## GeLaNi (P6₃/mmc, hexagonal)
PBEsol, harmonic results
ratio of the lowest phonon gap's upper edge to its lower (1 if there is no gap) by PBEsol: 1.04
zero-point energy by PBEsol: 24.4 meV per atom
vibrational entropy at 298 K by PBEsol: 118.5 J/(mol K)

## KLuP₂S₆ (P312, trigonal)
r2SCAN, harmonic results
ratio of the lowest phonon gap's upper edge to its lower (1 if there is no gap) by r2SCAN: 1.09
zero-point energy by r2SCAN: 45.4 meV per atom
vibrational entropy at 298 K by r2SCAN: 305 J/(mol K)

## B2 RuTi (Pm-3m)
PBEsol results
mean linear thermal expansion coefficient at 300 K: 6.397 10⁻⁶/K
mean Grüneisen parameter at 300 K: 1.673
heat capacity at constant pressure at 300 K: 46.14 J/(mol K)
entropy at 298.15 K: 52.34 J/(mol K)

## half-Heusler CoNbSb
PET-OMAD-S (machine-learned potential) results
lowest optical phonon at the zone centre (negative if imaginary): 192.3 cm⁻¹
mean linear thermal expansion coefficient at 300 K: 11.57 10⁻⁶/K
mean Grüneisen parameter at 300 K: 2.336
heat capacity at constant pressure at 300 K: 72.72 J/(mol K)
entropy at 298.15 K: 103.47 J/(mol K)